Ga$_6$PtCa in P4/mmm / DFT-r2SCAN / energy above the ground-state hull: 0.0 meV atom⁻¹ / cohesive energy E$_c$: 3.62 eV atom⁻¹ / DOS at E$_F$: 0.27 per eV per atom / unrenormalized Sommerfeld coefficient γ$_0$: 5.04 mJ/(mol K²) / volumetric mass density: 7.22 g/cc / DFT+SOC formation energy: -0.512 eV atom⁻¹